First-principles data

## hexagonal MoP (space group P-6m2)
PBEsol, quasi-harmonic to first order results
direction-averaged linear CTE at 300 K from PBEsol: 5.4 ×10⁻⁶ K⁻¹
average αL (PBEsol, 300–1000 K): 6.2 ×10⁻⁶ K⁻¹
thermodynamic Gruneisen parameter γth from PBEsol at T = 300 K: 1.48
PBEsol temperature derivative of pressure at constant volume at 300 K: 3.69 MPa/K

## tetragonal Sr2NaSbO (space group P4/mmm)
r2SCAN, averaged at 300 K results
average hole effective mass: 0.21 m0

## orthorhombic EuRbCl3 (space group Pnma)
r²SCAN results
heat of formation: -2.5 eV per atom

## AgBI4 (space group P-42c)
HSE06 results
calculated band gap: 3.5 eV